Calculated properties

Crystal  Symmetry  Method  Electronic mean free path ℓ at room temperature calculated with r²SCAN [nm]
AsBeNi  F-43m, no. 216  phonons alone in r2SCAN, at 300 K  5.1
Na5CaO2  R-3m  phonons alone in r2SCAN, at 300 K  33.6
BeLiPdPt  F-43m, no. 216  phonons alone in r2SCAN, at 300 K  33.8
MgTaOs2  Fm-3m  phonons alone in r2SCAN, at 300 K  6.2
inverse perovskite InLu3N  -  phonons alone in r2SCAN, at 300 K  9.9
Cu2Li2Si2Y  R-3m, no. 166  phonons alone in r2SCAN, at 300 K  14.8
KPtP  P213  phonons alone in r2SCAN, at 300 K  10.7
LuPd2Pt  P4/mmm, no. 123  phonons alone in r2SCAN, at 300 K  17.3